Li3LaAs2 (space group P-3m1, no. 164) by DFT-PBE -> density 4.44 g/cm3, energy relative to competing phases -26 meV/atom, atomization energy per atom 3.53 eV/atom
VAs2 (space group C2/m, no. 12) by DFT-r2SCAN -> density 6.94 g/cm3, energy relative to competing phases 7 meV/atom, atomization energy per atom 3.90 eV/atom, N(E_F) 0.13 per eV per atom
V2NiSb2 (space group P-6m2, no. 187) by r²SCAN+rVV10 -> density 7.61 g/cm3, atomization energy per atom 4.30 eV/atom, N(E_F) 0.654 per eV per atom
Zr2V3Co (space group P63/mmc, no. 194) by DFT-PBE -> density 6.85 g/cm3, energy relative to competing phases 9 meV/atom, atomization energy per atom 5.74 eV/atom, N(E_F) 1.17 per eV per atom